- InAlPBi [R3m]: GGA-PBEsol cell volume (hexagonal axes) 340.1 Å³, number of formula units Z 3
- Pb10Mg2Te3Se6S3 [I4/mmm]: PET-OMat-S (machine-learned potential) volume of the conventional unit cell 1418 Å³, number of formula units Z 2
- SiO2 [P42/n]: r²SCAN volume of the unit cell 309.9 Å³, number of atoms in the cell 30
- CaPdIn2 [Cmcm]: r²SCAN volume of the unit cell (16 atoms) 363.7 Å³, volume per atom 22.73 Å³